DFT results

GGA-PBEsol run on ordered KNa0.5Li0.5Te0.75Se0.25 (Fmm2, #42) finished: cell volume V (48 atoms) = 1463 Å³
HSE run on Bi14O20(SO4) (Cm, #8) finished: cell volume = 1336 Å³, number of atoms in the cell = 78, volume per atom = 17.13 Å³
r²SCAN run on K5NaF6 (C2/m, #12) finished: unit cell volume (24 atoms) = 424.1 Å³
r2SCAN+rVV10 run on RbNaO (R-3m, #166) finished: unit-cell volume (hexagonal axes, Z = 6) = 363.6 Å³
r²SCAN run on BaTi2GaO6 (Cm, #8) finished: cell volume = 231.5 Å³, number of formula units Z = 2
HSE run on Hf2TiO6 (P2_1/c, #14) finished: volume of the unit cell (Z = 4) = 398.9 Å³, volume per atom = 11.08 Å³
B3LYP run on Ba2YCu4O8 (Cmmm) finished: conventional cell volume = 423.6 Å³, number of atoms in the cell = 30
vdW-DF2 run on HgSiF6 (R-3) finished: unit-cell volume (hexagonal axes) = 319.0 Å³, number of atoms in the cell = 24, volume per atom = 13.29 Å³
OFR2 run on Au2Cu (P4/nmm) finished: cell volume V = 91.37 Å³, number of formula units Z = 2
r²SCAN run on NiAl3 (P4_2/n, #86) finished: volume of the unit cell (32 atoms) = 452.8 Å³
r²SCAN run on Ni5Pt6 (P2/m) finished: volume of the unit cell (Z = 1) = 153.7 Å³
HSE run on LiFeF4 (Cmmm, #65) finished: cell volume V (Z = 2) = 133.1 Å³, volume per atom = 11.09 Å³
optB88-vdW run on NiAs-type NiBi (P63/mmc) finished: cell volume V = 79.60 Å³, number of atoms in the cell = 4, volume per atom = 19.90 Å³
GGA-PBEsol run on LuNi5 (P6/mmm) finished: conventional cell volume (6 atoms) = 76.46 Å³
HSE06+D3 run on CsBiGeS4 (P2_1/c, #14) finished: cell volume V = 759.6 Å³, number of atoms in the cell = 28
MACE-MPA-0 (machine-learned potential) run on Pt4Au (I4/m, #87) finished: cell volume V = 160.9 Å³, number of formula units Z = 2